Ba2SrSeO6 [Fm-3m] by r2SCAN meta-GGA => unit cell volume (40 atoms) 588.0 Å³
Au1 Mn1 [Pm-3m, cubic] by PET-OMat-S (machine-learned potential) (remark: not the ground state) => unit cell volume 33.13 Å³, number of formula units Z 1
H4 Na2 Pd1 [I4/mmm, tetragonal] by DFT (PBEsol) => unit cell volume 180.4 Å³, number of formula units Z 2, volume per atom 12.89 Å³
H4 Hg1 Se1 [P-1, triclinic] by r2SCAN+rVV10 => cell volume (Z = 2) 181.1 Å³
Ag1 F4 Li1 Ni1 [Imma, orthorhombic] by r2SCAN+U => conventional cell volume 350.3 Å³, number of atoms in the cell 28
Ca3Ag2Ga [P4/mmm] by r2SCAN meta-GGA => volume of the conventional unit cell 148.6 Å³, number of formula units Z 1
LiAgO [R3m] by DFT (PBE) => volume of the unit cell (hexagonal axes) 442.5 Å³, number of formula units Z 12
Hg1 S2 Zn1 [R3m, rhombohedral] by PET-OMat-S (machine-learned potential) => unit cell volume (hexagonal axes) 281.0 Å³, number of formula units Z 3
Au2 Ti1 [I4/mmm, tetragonal] by r2SCAN meta-GGA => cell volume 101.3 Å³, number of atoms in the cell 6
Au1 Cu2 Ga1 Sc4 [R-3m, rhombohedral] by MACE-MPA-0 (machine-learned potential) => conventional cell volume (hexagonal axes) 440.8 Å³, number of atoms in the cell 24
Al1 La1 O1 Se2 [P4/nmm, tetragonal] by r2SCAN meta-GGA => unit-cell volume 211.2 Å³, number of atoms in the cell 10, volume per atom 21.12 Å³
Ce1 N2 S1 Ta1 [P4mm, tetragonal] by r2SCAN meta-GGA => volume of the unit cell 88.40 Å³, number of formula units Z 1